{"compound": "Rb2PtC2", "space_group": "P-3m1, no. 164", "system": "at 300 K", "method": "r²SCAN", "median speed (heat carriers along the worst direction) [km/s]": 1.0, "median lifetime (heat carriers along the worst direction) [ps]": 10}
{"compound": "hexagonal Rb2MnF6", "system": "at 300 K", "method": "r2SCAN+U", "lattice thermal conductivity within one 100 nm grain (a) [W/(m K)]": 0.78, "lattice thermal conductivity within one 100 nm grain (b) [W/(m K)]": 0.78, "lattice thermal conductivity within one 100 nm grain (c) [W/(m K)]": 0.63}
{"compound": "Na2CeCl5", "space_group": "Cmcm, no. 63", "method": "HSE06", "calculated band gap [eV]": 4.7}
{"compound": "BaLa2ZnO5", "space_group": "I4/mcm", "system": "Ba vacancy", "method": "r2SCAN with HSE06 band edges", "remark": "further charges may be stable", "emission width at 300 K (electron capture at charge -1) [eV]": 0.59}
{"compound": "La4Ga6O15", "space_group": "Ima2, no. 46", "system": "chlorine at an interstitial site (Cl(i))", "method": "r2SCAN, against HSE06's band edges", "defect's acceptor level, above the valence-band top [eV]": 1.36, "defect's deepest level, from the nearer band edge [eV]": 1.36}
{"compound": "FrUF6", "space_group": "R-3, no. 148", "method": "r2SCAN+U", "net moment [μB/atom]": 0.1}
{"compound": "Ba2AlSb2", "space_group": "Ibam, no. 72", "method": "r2SCAN+rVV10", "field gradient Vzz (Ba) [×10²¹ V/m²]": -2.32, "field gradient's asymmetry (Ba)": 0.94, "quadrupole coupling size (Ba) [MHz]": 13.3, "highest NQR line (Ba) [MHz]": 7.54, "field gradient Vzz (Al) [×10²¹ V/m²]": 0.07, "field gradient's asymmetry (Al)": 0.99}
{"compound": "CsKC4N6", "space_group": "C2/c", "method": "r²SCAN", "mean phonon frequency (Cs) [cm-1]": 53, "mean phonon frequency (K) [cm-1]": 111, "mean phonon frequency (C) [cm-1]": 829, "mean phonon frequency (N) [cm-1]": 550}
{"compound": "CuNbTe2", "space_group": "P2_1/m, no. 11", "system": "neutral tellurium vacancy (V(Te)), site 2e at 0.99 0.25 0.71, Te-rich", "method": "r²SCAN", "remark": "ends as Cu on Te's site beside a vacancy of Cu", "unrelaxed formation energy [eV]": 3.43, "change of net moment [μB]": 0.0}
{"compound": "FeCoRuGe", "space_group": "F-43m", "system": "1 + 1 superlattice", "method": "r²SCAN", "density of states within about 0.4 eV of the Fermi level [states/eV per atom]": 0.274, "spin polarisation near the Fermi level [%]": 48.70, "shear modulus (Hill average) [GPa]": 83.86, "Young's modulus (Hill average) [GPa]": 223.6, "largest spin moment on one atom [μB]": 3.157, "Poisson's ratio (Hill average)": 0.333}
{"compound": "C9H5N3S", "space_group": "P-1, no. 2", "method": "r2SCAN+rVV10", "elastic constant (C24) [GPa]": 0.2, "elastic constant (C25) [GPa]": 2.8, "elastic constant (C26) [GPa]": 0.6, "elastic constant (C34) [GPa]": 11.8, "elastic constant (C35) [GPa]": 5.1, "elastic constant (C36) [GPa]": 3.5}
{"compound": "Mg2V2O7", "space_group": "P-1", "system": "-3% biaxial strain in the (010) plane", "method": "GGA-PBEsol", "lowest optical phonon at the zone centre (negative if imaginary) [cm⁻¹]": 72.84, "mean electronic relative permittivity": 4.131, "long-wavelength refractive index (mean over directions)": 2.032}
{"compound": "WOCl4", "space_group": "I4", "method": "r2SCAN+rVV10", "spontaneous polarisation [μC/cm²]": 27.1, "switching barrier upper bound [meV/atom]": 17.6, "polar well depth upper bound [meV/atom]": 17.6, "ideal switching field upper bound [MV/cm]": 7.3, "non-polar reference's energy above the crystal [meV/atom]": 17.6}
{"compound": "Ag2OsCl4F2", "space_group": "C2/m", "method": "HSE06", "calculated band gap [eV]": 2.5}
{"compound": "Mg2SnF6", "space_group": "P-31m, no. 162", "method": "HSE06", "calculated least direct gap [eV]": 5.64, "calculated band gap with spin-orbit coupling [eV]": 5.44, "calculated least direct gap with spin-orbit coupling [eV]": 5.59}
{"compound": "Ca3.5Sr0.5IrO6", "space_group": "R-3c, no. 167", "system": "random mixed crystal", "method": "r²SCAN", "mixing energy [meV/atom]": 14.1, "interaction parameter [eV per shared site]": 0.354, "net spin moment [μB/atom]": 0.09, "density [g/cm³]": 5.49, "volume above Vegard's law [%]": 0.1}
{"compound": "NpRu2Si2", "space_group": "I4/mmm, no. 139", "method": "r²SCAN", "electrons per atom (filled shells, Si 3p)": 2.6, "band centre from the Fermi level (filled shells, Si 3p) [eV]": -3.59}
{"compound": "Na2LiNiH6", "space_group": "Fm-3m, no. 225", "method": "r2SCAN+SOC", "density of states within about 0.2 eV of the Fermi level [states/eV per atom]": 0.247}
{"compound": "Ca2AuZn3", "space_group": "Fmmm, no. 69", "method": "r²SCAN", "nearest neighbours (Zn–Zn) [Å]": 2.53, "nearest neighbours (Au–Zn) [Å]": 2.60, "nearest neighbours (Ca–Au) [Å]": 3.17}
{"compound": "AgTaO3", "space_group": "R-3c, no. 167", "system": "chlorine atom occupying an oxygen lattice site (Cl(O))", "method": "HSE06", "remark": "further charges may be stable", "transition level above valence band (+1/0) [eV]": 3.37, "transition level below conduction band (+1/0) [eV]": 0.00}
{"compound": "ThMn2Ge2", "space_group": "I4/mmm", "method": "r²SCAN", "mean interband ε2 from 800 to 2500 nm": 28}
{"compound": "AgInSe2", "space_group": "R-3m, no. 166", "system": "-1.5% biaxial strain in the (11-20) plane", "method": "MACE-MPA-0 (machine-learned potential)", "lowest optical phonon at the zone centre (negative if imaginary) [cm⁻¹]": 48.45}
{"compound": "Ta8Co(110) surface", "space_group": "I4/mmm, no. 139", "system": "13.5 Å film", "method": "HSE06", "remark": "doubtful: it includes the strain energy of another functional's geometry", "surface energy [J/m2]": 2.7}
{"compound": "Cs2PtBr2Cl2", "space_group": "Pmm2, no. 25", "method": "r2SCAN+rVV10 shifted to the HSE06 gap", "refractive index at long wavelengths": 1.74, "electronic permittivity": 3.02, "refractive index at 589 nm": 1.77, "birefringence at long wavelengths": 0.147, "birefringence at 589 nm": 0.165, "Abbe number": 30}